First-principles data

We ran r2SCAN+rVV10 with HSE06 band edges on Te_Sb in ScSbSe3 (space group R3m, No. 160) (Δμ at the growth limit of lowest defect ΔH_f) (remark: further charges may be stable) and found that its E_form at the VBM (q = +1) is 0.40 eV, its E_form at the VBM (q = -1) is 1.16 eV, its E_form at the VBM (q = -2) is 1.56 eV and its E_form at the VBM (q = -3) is 1.70 eV.